Calculated properties

CoS2 in Pa-3 was studied in PBEsol, where its magnetic moment equals 0.85 μB per formula unit.
Within PBE, EuAl4 in I4/mmm is found to have a magnetic moment of 6.95 μB per formula unit.
Within HSEsol, CsTlSnBr6 in P42/mmc is found to have a magnetic moment of 0.00 μB per formula unit.
Co3Ni3Cu in Pmma was studied in r2SCAN, where its magnetic moment equals 7.80 μB per formula unit.
Sr2IrCoO6 in I4/m was studied in revTPSS, where its magnetic moment equals 6.03 μB per formula unit.
WRe14Ru in P-6m2 was studied in r2SCAN, where its magnetic moment equals 0.00 μB per formula unit.
Hf9N10 in P-1 was studied in r2SCAN, where its magnetic moment equals 0.00 μB per formula unit.
SnTaF7 in P21 was studied in r2SCAN+rVV10, where its magnetic moment equals 0.00 μB per formula unit.
Within r2SCAN+rVV10, DySe2 in P4/nmm (remark: 4f moments left out) is found to have a magnetic moment of 0.00 μB per formula unit.
FeCo5Al6 in Cmmm was studied in r2SCAN, where its magnetic moment equals 0.13 μB per formula unit.
Within r2SCAN, FePb2TaSe6 in Fm-3m (remark: another spin order may be lower) is found to have a magnetic moment of 4.90 μB per formula unit.
Within r2SCAN+U, PbFeF5 in C2/c is found to have a magnetic moment of 0.00 μB per formula unit.